Ba₂Sb (I4/mmm) by r2SCAN+rVV10 => vibrational entropy (50 K) 39.6 J/(mol K), vibrational entropy (100 K) 82.8 J/(mol K), vibrational entropy (200 K) 132.0 J/(mol K), vibrational entropy (298 K) 161.4 J/(mol K), vibrational entropy (600 K) 213.6 J/(mol K), vibrational entropy (1000 K) 251.7 J/(mol K)
KSbClF3 (Pbca) by r2SCAN => vibrational entropy (50 K) 30.6 J/(mol K), vibrational entropy (100 K) 79.2 J/(mol K), vibrational entropy (200 K) 153.0 J/(mol K), vibrational entropy (298 K) 204.6 J/(mol K), vibrational entropy (600 K) 303.0 J/(mol K), vibrational entropy (1000 K) 378.0 J/(mol K)
YNi₃Ga₂ (P6/mmm) by r2SCAN => vibrational entropy (50 K) 16.8 J/(mol K), vibrational entropy (100 K) 63.0 J/(mol K), vibrational entropy (200 K) 142.2 J/(mol K), vibrational entropy (298 K) 196.8 J/(mol K), vibrational entropy (600 K) 298.2 J/(mol K), vibrational entropy (1000 K) 373.8 J/(mol K)
MgP₆N₁₂H₄ (Cmce) by r2SCAN => vibrational entropy (50 K) 5 J/(mol K), vibrational entropy (100 K) 32 J/(mol K), vibrational entropy (200 K) 120 J/(mol K), vibrational entropy (298 K) 212 J/(mol K), vibrational entropy (600 K) 465 J/(mol K), vibrational entropy (1000 K) 706 J/(mol K)
TlCoPaS₃ (Cmcm) by r2SCAN => vibrational entropy (50 K) 46.8 J/(mol K), vibrational entropy (100 K) 98.4 J/(mol K), vibrational entropy (200 K) 177.0 J/(mol K), vibrational entropy (298 K) 231.0 J/(mol K), vibrational entropy (600 K) 331.8 J/(mol K), vibrational entropy (1000 K) 407.4 J/(mol K)
beta-AuSe (C2/m) by r2SCAN+rVV10 => vibrational entropy (50 K) 18.2 J/(mol K), vibrational entropy (100 K) 38.4 J/(mol K), vibrational entropy (200 K) 67.0 J/(mol K), vibrational entropy (298 K) 85.6 J/(mol K), vibrational entropy (600 K) 119.8 J/(mol K), vibrational entropy (1000 K) 145.0 J/(mol K); vs experiment: standard entropy 19.3 cal/(mol K) (α, 298 K)
benitoite-type KCaP₃O₉ by r2SCAN => vibrational entropy (50 K) 31 J/(mol K), vibrational entropy (100 K) 85 J/(mol K), vibrational entropy (200 K) 185 J/(mol K), vibrational entropy (298 K) 267 J/(mol K), vibrational entropy (600 K) 454 J/(mol K), vibrational entropy (1000 K) 615 J/(mol K)
In₆Se₃S₂ (R3̄m) by r2SCAN+rVV10 => vibrational entropy (50 K) 91 J/(mol K), vibrational entropy (100 K) 218 J/(mol K), vibrational entropy (200 K) 386 J/(mol K), vibrational entropy (298 K) 491 J/(mol K), vibrational entropy (600 K) 680 J/(mol K), vibrational entropy (1000 K) 820 J/(mol K)
platinum digermanide (PtGe₂) (Pnnm) by r2SCAN => vibrational entropy (50 K) 12.0 J/(mol K), vibrational entropy (100 K) 38.4 J/(mol K), vibrational entropy (200 K) 79.8 J/(mol K), vibrational entropy (298 K) 107.7 J/(mol K), vibrational entropy (600 K) 158.4 J/(mol K), vibrational entropy (1000 K) 196.5 J/(mol K)
BaI2·2H2O (C2/c) by r2SCAN => vibrational entropy (50 K) 47.7 J/(mol K), vibrational entropy (100 K) 105.3 J/(mol K), vibrational entropy (200 K) 186.3 J/(mol K), vibrational entropy (298 K) 242.1 J/(mol K), vibrational entropy (600 K) 355.5 J/(mol K), vibrational entropy (1000 K) 447.3 J/(mol K); vs experiment: BaI2(H2O)2 (orthorhombic): standard entropy 247 J/(mol K)
double perovskite YNMO (Y2NiMnO6) by r2SCAN+U => vibrational entropy (50 K) 7 J/(mol K), vibrational entropy (100 K) 36 J/(mol K), vibrational entropy (200 K) 110 J/(mol K), vibrational entropy (298 K) 179 J/(mol K), vibrational entropy (600 K) 330 J/(mol K), vibrational entropy (1000 K) 451 J/(mol K)
Gd(SO₄)Cl (P2₁/c) by r2SCAN => vibrational entropy (50 K) 14.0 J/(mol K), vibrational entropy (100 K) 47.6 J/(mol K), vibrational entropy (200 K) 106.4 J/(mol K), vibrational entropy (298 K) 151.2 J/(mol K), vibrational entropy (600 K) 249.2 J/(mol K), vibrational entropy (1000 K) 331.1 J/(mol K)
AuIn3O6 (P-1) by r2SCAN => vibrational entropy (50 K) 16 J/(mol K), vibrational entropy (100 K) 57 J/(mol K), vibrational entropy (200 K) 142 J/(mol K), vibrational entropy (298 K) 214 J/(mol K), vibrational entropy (600 K) 366 J/(mol K), vibrational entropy (1000 K) 489 J/(mol K)
Cs₄CdSb₂Cl₁₂ (R3̄m) by r2SCAN+rVV10 => vibrational entropy (50 K) 196 J/(mol K), vibrational entropy (100 K) 418 J/(mol K), vibrational entropy (200 K) 703 J/(mol K), vibrational entropy (298 K) 884 J/(mol K), vibrational entropy (600 K) 1208 J/(mol K), vibrational entropy (1000 K) 1450 J/(mol K)
Nb₃AlC₂ (P6₃/mmc) by r2SCAN => vibrational entropy (50 K) 3.6 J/(mol K), vibrational entropy (100 K) 23.4 J/(mol K), vibrational entropy (200 K) 73.2 J/(mol K), vibrational entropy (298 K) 115.2 J/(mol K), vibrational entropy (600 K) 205.2 J/(mol K), vibrational entropy (1000 K) 278.4 J/(mol K)
Hf(AsO₄)F (C2/m) by r2SCAN => vibrational entropy (50 K) 9.1 J/(mol K), vibrational entropy (100 K) 34.3 J/(mol K), vibrational entropy (200 K) 90.3 J/(mol K), vibrational entropy (298 K) 136.5 J/(mol K), vibrational entropy (600 K) 238.0 J/(mol K), vibrational entropy (1000 K) 322.0 J/(mol K)